- RbVN2 (I-42d): r2SCAN net magnetic moment 0.00 μB per formula unit
- RuYF6 (R-3m): PBEsol (remark: another spin order may be lower) net magnetic moment 1.00 μB per formula unit
- CuMn2S4 (Fd-3m): r2SCAN net magnetic moment 7.0 μB per formula unit
- Cr5B3 (I4/mcm): r2SCAN net magnetic moment 0.00 μB per formula unit
- VAlFe2 (F222): r2SCAN (remark: doubtful; another spin order may be lower) net magnetic moment 2.13 μB per formula unit
- La2MgAg2 (Immm): r2SCAN net magnetic moment 0.00 μB per formula unit
- thorium monosilicide (ThSi) (Fm-3m): r2SCAN+rVV10 net magnetic moment 0.00 μB per formula unit
- Y2Mn6O9 (P-31m): r2SCAN+U net magnetic moment 0.00 μB per formula unit
- Cs2RuCl2Br4 (I4/mmm): HSE06 (remark: another spin order may be lower) net magnetic moment 2.00 μB per formula unit
- CoNiIn (P3m1): PBEsol (remark: another spin order may be lower) net magnetic moment 1.10 μB per formula unit
- Li(CF4)3(PF6) (R3): r2SCAN+rVV10 net magnetic moment 0.00 μB per formula unit
- Zr4Mn7Be (P-3m1): r2SCAN (remark: the magnetic order is undecided) net magnetic moment 2.40 μB per formula unit